First-principles data

Compound  Symmetry  Functional  Result
CuLaPF  P4/nmm  r2SCAN  E above hull 0.0 meV/atom; energy of cohesion 5.24 eV/atom; density of states at the Fermi level 0.04 per eV per atom; unrenormalised electronic heat capacity coefficient 0.40 mJ/(mol K²); density ρ 6.36 g/cm^3
Sr2PdCu4Ge3  P-4m2  r2SCAN  E above hull 88 meV/atom; energy of cohesion 3.85 eV/atom; density of states at the Fermi level 0.39 per eV per atom; unrenormalised electronic heat capacity coefficient 9.2 mJ/(mol K²); density ρ 6.83 g/cm^3
GaAg  R-3m  r2SCAN  E above hull 43 meV/atom; energy of cohesion 2.82 eV/atom; density of states at the Fermi level 0.26 per eV per atom; unrenormalised electronic heat capacity coefficient 1.20 mJ/(mol K²); density ρ 8.62 g/cm^3
Ni$_8$LaP$_2$  C2/m  r2SCAN  E above hull 30 meV/atom; energy of cohesion 4.85 eV/atom; density of states at the Fermi level 0.59 per eV per atom; unrenormalised electronic heat capacity coefficient 15.3 mJ/(mol K²); density ρ 8.10 g/cm^3
Nb$_2$SnAuS$_4$  P-3m1  r2SCAN  E above hull 25 meV/atom; energy of cohesion 4.89 eV/atom; density of states at the Fermi level 0.22 per eV per atom; unrenormalised electronic heat capacity coefficient 4.16 mJ/(mol K²); density ρ 6.54 g/cm^3; formation energy with SOC -0.965 eV/atom
NiY$_4$Se$_2$S  P2/m  r2SCAN  E above hull 38 meV/atom; energy of cohesion 5.32 eV/atom; density of states at the Fermi level 0.45 per eV per atom; unrenormalised electronic heat capacity coefficient 8.56 mJ/(mol K²); density ρ 5.44 g/cm^3
RhNiMgGe  F-43m  r2SCAN  E above hull 127 meV/atom; energy of cohesion 4.30 eV/atom; density of states at the Fermi level 0.74 per eV per atom; unrenormalised electronic heat capacity coefficient 7.00 mJ/(mol K²); density ρ 8.06 g/cm^3
Pd$_3$IrLa$_2$Si$_4$  P-4m2  r2SCAN  E above hull 42 meV/atom; energy of cohesion 5.55 eV/atom; density of states at the Fermi level 0.51 per eV per atom; unrenormalised electronic heat capacity coefficient 12.0 mJ/(mol K²); density ρ 8.26 g/cm^3; formation energy with SOC -0.956 eV/atom
InAu$_5$Cu$_4$  P4/mmm  r2SCAN  E above hull 35 meV/atom; energy of cohesion 3.57 eV/atom; density of states at the Fermi level 0.28 per eV per atom; unrenormalised electronic heat capacity coefficient 6.6 mJ/(mol K²); density ρ 14.47 g/cm^3; formation energy with SOC -0.073 eV/atom
Er2Fe12P7  Pm  r2SCAN  E above hull 27 meV/atom; density of states at the Fermi level 0.48 per eV per atom; unrenormalised electronic heat capacity coefficient 23.5 mJ/(mol K²); density ρ 7.63 g/cm^3; total magnetic moment without the 4f contribution 3.83 μB per formula unit
PtBi$_2$LiO$_6$  P2$_1$/c  r2SCAN  E above hull 24 meV/atom; energy of cohesion 4.09 eV/atom; density of states at the Fermi level 0.42 per eV per atom; unrenormalised electronic heat capacity coefficient 9.9 mJ/(mol K²); density ρ 9.56 g/cm^3; formation energy with SOC -1.121 eV/atom
CaRh3C  Pm-3m  r2SCAN  E above hull 0.0 meV/atom; energy of cohesion 5.49 eV/atom; density of states at the Fermi level 0.72 per eV per atom; unrenormalised electronic heat capacity coefficient 8.55 mJ/(mol K²); density ρ 8.49 g/cm^3
Pu$_3$PbK$_3$S$_8$  R-3m  r2SCAN+rVV10  E above hull 44 meV/atom; energy of cohesion 4.43 eV/atom; density of states at the Fermi level 0.78 per eV per atom; unrenormalised electronic heat capacity coefficient 27.8 mJ/(mol K²); density ρ 5.22 g/cm^3; formation energy with SOC -1.646 eV/atom
BaPd6Al12  R-3m  r2SCAN  E above hull 59 meV/atom; energy of cohesion 4.31 eV/atom; density of states at the Fermi level 0.25 per eV per atom; unrenormalised electronic heat capacity coefficient 11.0 mJ/(mol K²); density ρ 5.52 g/cm^3
Au$_2$La$_6$PN  P2$_1$/c  r2SCAN+rVV10  E above hull 56 meV/atom; energy of cohesion 5.15 eV/atom; density of states at the Fermi level 0.69 per eV per atom; unrenormalised electronic heat capacity coefficient 16.3 mJ/(mol K²); density ρ 7.54 g/cm^3; formation energy with SOC -1.028 eV/atom
Ir$_2$RhRuLa$_8$  P2/m  r2SCAN  E above hull 15 meV/atom; energy of cohesion 5.35 eV/atom; density of states at the Fermi level 0.76 per eV per atom; unrenormalised electronic heat capacity coefficient 21.5 mJ/(mol K²); density ρ 7.12 g/cm^3; formation energy with SOC -0.547 eV/atom
RhNi$_{14}$Mo  Amm2  r2SCAN  E above hull 78 meV/atom; energy of cohesion 4.72 eV/atom; density of states at the Fermi level 1.15 per eV per atom; unrenormalised electronic heat capacity coefficient 43.2 mJ/(mol K²); density ρ 9.53 g/cm^3
Fe$_2$YbP$_2$  I4/mmm  r2SCAN  E above hull 0.0 meV/atom; energy of cohesion 4.46 eV/atom; density of states at the Fermi level 0.59 per eV per atom; unrenormalised electronic heat capacity coefficient 7.00 mJ/(mol K²); density ρ 8.42 g/cm^3; formation energy with SOC -0.844 eV/atom
La4Pt2Ga5  P2/m  r2SCAN  E above hull 200 meV/atom; energy of cohesion 4.54 eV/atom; density of states at the Fermi level 0.67 per eV per atom; unrenormalised electronic heat capacity coefficient 17.3 mJ/(mol K²); density ρ 8.06 g/cm^3; formation energy with SOC -0.774 eV/atom
Cu$_6$La$_5$  Cmmm  r2SCAN  E above hull 16 meV/atom; energy of cohesion 4.07 eV/atom; density of states at the Fermi level 0.74 per eV per atom; unrenormalised electronic heat capacity coefficient 19.1 mJ/(mol K²); density ρ 6.79 g/cm^3
Sn$_2$PdBaGe  I4mm  r2SCAN  E above hull 2 meV/atom; energy of cohesion 3.95 eV/atom; density of states at the Fermi level 0.32 per eV per atom; unrenormalised electronic heat capacity coefficient 3.80 mJ/(mol K²); density ρ 7.28 g/cm^3; formation energy with SOC -0.641 eV/atom
RhNb$_7$  R-3m  r2SCAN  E above hull 14 meV/atom; energy of cohesion 6.47 eV/atom; density of states at the Fermi level 0.74 per eV per atom; unrenormalised electronic heat capacity coefficient 13.92 mJ/(mol K²); density ρ 8.99 g/cm^3
TaTiSe$_4$  P2/m  r2SCAN+rVV10  E above hull 3 meV/atom; energy of cohesion 5.13 eV/atom; density of states at the Fermi level 0.38 per eV per atom; unrenormalised electronic heat capacity coefficient 5.40 mJ/(mol K²); density ρ 6.81 g/cm^3; formation energy with SOC -1.118 eV/atom
Mg6In2Al  C2/c  r2SCAN  E above hull 74 meV/atom; energy of cohesion 2.10 eV/atom; density of states at the Fermi level 0.42 per eV per atom; unrenormalised electronic heat capacity coefficient 9.00 mJ/(mol K²); density ρ 3.36 g/cm^3